| formula | symmetry | system | functional | remark | result |
|---|---|---|---|---|---|
| Cu2SiSe2.688S0.312 | Cc | statistically disordered mixed crystal | r2SCAN | - | enthalpy of mixing 3.8 meV per atom; regular-solution interaction parameter 0.081 eV per shared site; density ρ 5.14 g/cm3; volume expansion relative to Vegard's rule 0.0 % |
| ZnxCu1−xWO4 (x = 0.25) | P2/c | statistically disordered mixed crystal | r2SCAN | The cell didn't keep the structure that is given, since the atoms of one kind of site moved 0.11 Å together and it was strained by 6%, so its values are those of a distorted form | enthalpy of mixing 4.1 meV per atom; regular-solution interaction parameter 0.131 eV per shared site; density ρ 7.80 g/cm3 |